We ran MACE-MPA-0 (machine-learned potential) on Ta₂Mn₃Au [No. 194] and found that its unit-cell volume is 172.1 Å³ and its number of atoms in the cell is 12. When fcc Ir [Fm-3m] is calculated with SCAN, the unit-cell volume is 54.34 Å³, the number of atoms in the cell is 4 and the volume per atom is 13.58 Å³. When cubic perovskite SrNbO₃ [No. 221] is calculated with r²SCAN, the unit-cell volume is 65.86 Å³ and the number of formula units Z is 1. When NbSb₃O₁₀ [No. 8] is calculated with PBEsol, the unit-cell volume is 394.4 Å³ and the number of atoms in the cell is 28. When LaCrTeO₆ [No. 163] is calculated with PBE+U, the unit-cell volume (18 atoms) is 248.6 Å³ and the volume per atom is 13.81 Å³. We ran AM05 on B1 TaC and found that its unit-cell volume (Z = 4) is 87.28 Å³ and its volume per atom is 10.91 Å³. When Hf₂Co₂SiGe₃ [No. 38] is calculated with HSE06, the unit-cell volume (16 atoms) is 243.8 Å³ and the volume per atom is 15.24 Å³. When Heusler LiAg₂In is calculated with AM05, the unit-cell volume is 278.9 Å³, the number of atoms in the cell is 16 and the volume per atom is 17.43 Å³. We ran MACE-MPA-0 (machine-learned potential) on TiMnFe₂ [No. 123] and found that its unit-cell volume is 49.88 Å³, its number of atoms in the cell is 4 and its volume per atom is 12.47 Å³. We ran rev-vdW-DF2 on Cs₂AgAuBr₆ [No. 139] and found that its unit-cell volume (20 atoms) is 668.2 Å³. When La₂Nb₂C₃ [No. 12] is calculated with PBEsol, the unit-cell volume is 238.8 Å³ and the number of atoms in the cell is 14. We ran PBEsol on Hf₂Nb₂CN₃ [No. 47] and found that its unit-cell volume (Z = 1) is 89.04 Å³. When Sc₄Al₃GaO₁₂ [No. 2] is calculated with MACE-MPA-0 (machine-learned potential), the unit-cell volume is 195.1 Å³, the number of formula units Z is 1 and the volume per atom is 9.754 Å³. When hcp Y [P63/mmc] is calculated with r²SCAN, the unit-cell volume (2 atoms) is 66.82 Å³. We ran MACE-MPA-0 (machine-learned potential) on Pb₂MgSbBi [No. 36] and found that its unit-cell volume is 656.4 Å³, its number of formula units Z is 4 and its volume per atom is 32.82 Å³. We ran PBEsol on TiCrSi₂ [No. 44] and found that its unit-cell volume is 105.4 Å³ and its number of atoms in the cell is 8. When Nb₂Mn₃Rh [No. 194] is calculated with r²SCAN, the unit-cell volume (12 atoms) is 178.7 Å³ and the volume per atom is 14.89 Å³. We ran PET-MAD-S 1.6 (machine-learned potential) on YScAl₄N₆ [No. 8] and found that its unit-cell volume is 240.8 Å³ and its number of formula units Z is 2. We ran mBEEF on Mn₆Zn₂CN [No. 225] and found that its unit-cell volume is 505.7 Å³, its number of atoms in the cell is 40 and its volume per atom is 12.64 Å³. When bcc Sr is calculated with PET-OMAD-S (machine-learned potential), the unit-cell volume is 102.1 Å³, the number of atoms in the cell is 2 and the volume per atom is 51.06 Å³. We ran r2SCAN0 on Ruddlesden-Popper Ba₂SnO₄ and found that its unit-cell volume is 225.8 Å³ and its number of formula units Z is 2. When MgNiGe [No. 62] is calculated with r²SCAN, the unit-cell volume is 179.4 Å³ and the number of formula units Z is 4. We ran r²SCAN on ScAg2SbS4 [P2/m] and found that its unit-cell volume is 162.6 Å³ and its number of atoms in the cell is 8. When Cs2SO4 [Pnma] is calculated with r²SCAN, the unit-cell volume is 568.1 Å³ and the number of atoms in the cell is 28. We ran PBEsol on Au₂B [No. 58] and found that its unit-cell volume (Z = 2) is 90.56 Å³ and its volume per atom is 15.09 Å³. When CuC4NH3I [P-1] is calculated with r2SCAN+D3(BJ), the unit-cell volume (20 atoms) is 252.8 Å³. When Y4Co4InGa [C2/m] is calculated with HSE06 (remark: doubtful: it relaxed to a cell whose proportions differ from the given one's by over 8%), the unit-cell volume is 418.5 Å³, the number of atoms in the cell is 20 and the volume per atom is 20.92 Å³. When Cr₃Pt₂Au₃ [No. 65] is calculated with r²SCAN (remark: not the ground state), the unit-cell volume is 257.0 Å³ and the number of formula units Z is 2. We ran PET-OMat-S (machine-learned potential) on Mg3ZrPd4 [P4/mmm] and found that its unit-cell volume (Z = 1) is 134.5 Å³. We ran r²SCAN on ZrNb₂C₂ [No. 70] and found that its unit-cell volume is 1114 Å³, its number of formula units Z is 16 and its volume per atom is 13.93 Å³. When MgCuGa₂ [No. 62] is calculated with r²SCAN, the unit-cell volume (16 atoms) is 259.2 Å³. We ran r2SCAN+rVV10 on C11b TaNi₂ and found that its unit-cell volume (Z = 2) is 76.68 Å³.